Simulation summary

crystal & symmetry & case & theory & remark & result \\
\hline
barium technetium oxide (Ba2Tc3O8) & Cmmm, no. 65 & (102) surface plane & r²SCAN & - & E_surf 1.44 J m⁻² \\
molybdenum ruthenium silicide (MoRu5Si4) & P4/mmm, no. 123 & - & r²SCAN & metallic, and in good metals electrons carry most of the heat & B/G 2.32; longitudinal sound velocity 6.97 km/s; shear wave velocity 3.65 km/s; vm 4.08 km/s; Debye temperature θD 520 K; minimum phonon thermal conductivity 1.5 W/m-K \\